Calculated properties

When monoclinic Cu2Al2SeS3 [C2, #5] is calculated with r²SCAN, the conventional cell volume is 305.3 Å³ and the number of formula units Z is 2.